{"compound": "La2InGaO6", "space_group": "P21/c", "method": "r²SCAN", "rms displacement along one axis at 298 K (La) [Å]": 0.073, "rms displacement along one axis at 298 K (In) [Å]": 0.062, "rms displacement along one axis at 298 K (Ga) [Å]": 0.063, "rms displacement along one axis at 298 K (O) [Å]": 0.085}
{"compound": "CaMg2SbN", "space_group": "P4/mmm", "method": "r²SCAN", "rms displacement along one axis at 298 K (Ca) [Å]": 0.079, "rms displacement along one axis at 298 K (Mg) [Å]": 0.108, "rms displacement along one axis at 298 K (Sb) [Å]": 0.090, "rms displacement along one axis at 298 K (N) [Å]": 0.079}
{"compound": "Sr2CoTeO6", "space_group": "P21/c", "method": "r2SCAN+U", "rms displacement along one axis at 298 K (Sr) [Å]": 0.085, "rms displacement along one axis at 298 K (Co) [Å]": 0.070, "rms displacement along one axis at 298 K (Te) [Å]": 0.055, "rms displacement along one axis at 298 K (O) [Å]": 0.094}
{"compound": "CsNdCdTe3", "space_group": "Cmcm", "method": "r2SCAN+rVV10", "rms displacement along one axis at 298 K (Cs) [Å]": 0.166, "rms displacement along one axis at 298 K (Nd) [Å]": 0.120, "rms displacement along one axis at 298 K (Cd) [Å]": 0.137, "rms displacement along one axis at 298 K (Te) [Å]": 0.122}
{"compound": "V9S8", "space_group": "P1", "method": "r²SCAN", "rms displacement along one axis at 298 K (V) [Å]": 0.073, "rms displacement along one axis at 298 K (S) [Å]": 0.077}
{"compound": "MnPt4", "space_group": "I4/m", "method": "r²SCAN", "rms displacement along one axis at 298 K (Mn) [Å]": 0.075, "rms displacement along one axis at 298 K (Pt) [Å]": 0.069}
{"compound": "Ba2Ta6O15(SeO3)2", "space_group": "C2/m", "method": "r²SCAN", "rms displacement along one axis at 298 K (Ba) [Å]": 0.092, "rms displacement along one axis at 298 K (Ta) [Å]": 0.060, "rms displacement along one axis at 298 K (Se) [Å]": 0.074, "rms displacement along one axis at 298 K (O) [Å]": 0.102}
{"compound": "Y2Co3Al9", "space_group": "Cmcm", "method": "r²SCAN", "rms displacement along one axis at 298 K (Y) [Å]": 0.069, "rms displacement along one axis at 298 K (Co) [Å]": 0.065, "rms displacement along one axis at 298 K (Al) [Å]": 0.075}